Calculated properties

| compound | space group | functional | result |
|---|---|---|---|
| gamma-brass Au$_5$Cd$_8$ | - | DFT (r2SCAN) | cell volume 1000 Å³; number of atoms in the cell 52 |
| Nb$_4$CoAs | P4/mcc, #124 | DFT (PBEsol) | cell volume V 191.3 Å³; number of formula units Z 2 |